formula, symmetry, functional, remark, magnetic moment [μB/atom]
Mn2FeRh3, #123, r2SCAN, -, 2.2
V2FePd3, #123, r2SCAN, -, 0.0
FePt4Mn4, I4/mmm, PBEsol, doubtful, 0.5
LiCu2GaTi2O8, #44, r²SCAN+U, -, 0.0